Calculated properties

We ran r2SCAN+rVV10 on LiEuBi (space group Pnma) and found that its D(E_F) is 0.11 per eV per atom. When Ti3Pd2Al2 (space group R-3m) is calculated with r²SCAN, the D(E_F) is 0.33 per eV per atom. We ran r²SCAN on BaRhGa3 (space group Imma) and found that its D(E_F) is 0.33 per eV per atom. When CoZnSn (space group Cmcm) is calculated with r²SCAN, the D(E_F) is 0.22 per eV per atom. When Zr2CuZn (space group P4/mmm) is calculated with r²SCAN, the D(E_F) is 1.07 per eV per atom. When BaPd2Sn (space group Pmmn) is calculated with r²SCAN, the D(E_F) is 0.63 per eV per atom. When Y2PtGeSi (space group C2/m) is calculated with r²SCAN, the D(E_F) is 0.54 per eV per atom. When MgPd6Te (space group P4/mmm) is calculated with r²SCAN, the D(E_F) is 0.54 per eV per atom. We ran r²SCAN on FePd8Pt2 (space group C2/m) and found that its D(E_F) is 0.98 per eV per atom. When CaScIn2 (space group P4/mmm) is calculated with r²SCAN, the D(E_F) is 0.49 per eV per atom. When Hf2Cu2In (space group P4/mbm) is calculated with r²SCAN, the D(E_F) is 0.52 per eV per atom. When TiNbVZn (space group P4mm) is calculated with r²SCAN, the D(E_F) is 1.02 per eV per atom.